Calculations on monoclinic LaCO in C2/m with r2SCAN yield a field gradient Vzz (O) of -0.69 ×10²¹ V/m², a field gradient's asymmetry (O) of 0.29, a quadrupole coupling size (O) of 0.424 MHz and a highest NQR line (O) of 0.125 MHz.
With r²SCAN + spin-orbit coupling, we obtain for hole carriers in monoclinic Zn6Ba3Si4TeO20 in C2/m a Seebeck coefficient at 600 K (doping 1e+18 per cm³) of 723 μV/K, a Seebeck coefficient at 600 K (doping 1e+19 per cm³) of 524 μV/K, a Seebeck coefficient at 600 K (doping 1e+20 per cm³) of 326 μV/K and a Seebeck coefficient at 600 K (doping 1e+21 per cm³) of 125 μV/K.
Calculations on a F substitutional on S (FS) in rhombohedral Pt2KS3 in R-3m (in the growth that favours it most) with r²SCAN with HSE06 band edges yield a formation energy with Fermi level at valence band top (charge +1) of 1.51 eV, a formation energy with Fermi level at valence band top (charge 0) of 2.52 eV and a formation energy with Fermi level at valence band top (charge -1) of 4.16 eV.
Calculations on the CuAu(101)/MoB2(10−14) (rhombohedral MoB2 structure) interface with r²SCAN+rVV10 yield a work of separation of 2.72 J/m², a work of adhesion (at most twice the metal's surface energy) of 2.72 J/m², a contact angle of 21 degrees and a spacing of 1.81 Å.
With r2SCAN, we obtain for the trigonal La2CF2 (01-12) surface in P-3m1 (LaF termination above C, from the bulk band edges) a surface ionization energy of 2.85 eV.
With r2SCAN, we obtain for tetragonal In5Cu in P4/mmm (-3% biaxial strain in the (100) plane) a lattice constant c of 13.17 Å, a density of 7.772 g/cm³, a mean distance to the nearest neighbour of 2.962 Å, a shortest distance from In to its first shell of neighbours of 2.819 Å, a longest distance from In to its first shell of neighbours of 3.363 Å and a strain normal to the (100) plane of 4.049 %.
Calculations on spinel CoCr2O4 in Fd-3m with r²SCAN+U yield a magnetic moment of 0.43 μB per atom. In experiments on CoCr2O4 (Fd-3m), the saturation moment per atom is 0.0257 μB (spinel, 4 K).
Calculations on monoclinic AlSc2Na3O6 in C2/m with r2SCAN yield an electron effective mass of 1.50 electron masses.